r²SCAN gives Y4GeTe3 (R-3m) a conventional cell volume (hexagonal axes) of 685.9 Å³ and a number of atoms in the cell of 24.
GGA-PBEsol predicts that Cu₂TlSe₂ (I4/mmm) has a unit cell volume (10 atoms) of 201.8 Å³ and a volume per atom of 20.18 Å³.
r²SCAN gives Ti2Se (P63/mmc) a conventional cell volume of 105.2 Å³ and a number of formula units Z of 2.
BEEF-vdW gives Pt₃Cd (P4/mmm) a volume of the unit cell (Z = 1) of 67.60 Å³ and a volume per atom of 16.90 Å³.
MACE-MPA-0 (machine-learned potential) gives Pb₄CdTe₅ (C2/m) a volume of the unit cell (20 atoms) of 678.9 Å³ and a volume per atom of 33.95 Å³.
r2SCAN-L predicts that TiRhGe (P-62m) has a unit cell volume of 137.5 Å³, a number of atoms in the cell of 9 and a volume per atom of 15.27 Å³.
DFT-LDA gives PdMnTe₂Se₂ (P2/m) a unit cell volume (6 atoms) of 130.1 Å³.
PET-OMAD-S (machine-learned potential) gives Zn2SiSeS3 (P1) a volume of the conventional unit cell of 141.7 Å³ and a number of atoms in the cell of 7.
r2SCAN+U gives Zn₂CoTeO₆ (C2/c) a cell volume of 1355 Å³ and a number of atoms in the cell of 120.
r²SCAN predicts that BaCa₂PN (Cc) has a unit cell volume (Z = 4) of 489.4 Å³ and a volume per atom of 24.47 Å³.
r²SCAN predicts that Ru₃P₂ (Pn-3m) has a conventional cell volume (10 atoms) of 157.4 Å³.
r²SCAN predicts that La₂FeIr₄Ge₃ (P-4m2) has a unit-cell volume of 184.9 Å³, a number of formula units Z of 1 and a volume per atom of 18.49 Å³.